Calculated properties

monoclinic LaPt$_2$GeSb (P2$_1$/m)
functional: r2SCAN
electronic DOS at the Fermi energy: 0.38 per eV per atom

La2IrGa3 (Cm)
functional: r2SCAN
shortest Ir–Ga bond length: 2.52 angstrom
nearest-neighbour Ga–Ga distance: 2.58 angstrom
shortest La–Ir bond length: 3.10 angstrom
shortest La–Ga bond length: 3.15 angstrom

Ca2GeS4 (Ama2)
functional: r2SCAN shifted to the HSE06 gap
lowest photon energy with direct absorption coefficient α$_{dir}$ ≥ 1 μm⁻¹: 4.25 eV
calculated absorption edge offset above E$_g$: 0.64 eV
lowest photon energy with direct absorption coefficient α$_{dir}$ ≥ 10 μm⁻¹: 4.45 eV
α$_{direct}$ at λ = 589 nm: 0.00 per μm
photovoltaic efficiency limit of a 0.5 μm film from direct optical transitions: 0.0 %

tetragonal La$_2$InSn$_9$ (P4/mmm)
functional: r2SCAN
La 5d projected DOS at the Fermi level (states/eV per La atom): 0.37
La 4f projected DOS at the Fermi level (states/eV per La atom): 0.16
In 5s projected DOS at the Fermi level (states/eV per In atom): 0.12
In 5p projected DOS at the Fermi level (states/eV per In atom): 0.15
Sn 5s projected DOS at the Fermi level (states/eV per Sn atom): 0.062
Sn 5p projected DOS at the Fermi level (states/eV per Sn atom): 0.35